First-principles data

Nb3WS4Se4 (Cm, #8); PBE+D3(BJ); mixing enthalpy with respect to Cm WSSe and Cm NbSSe: 8.902 meV/atom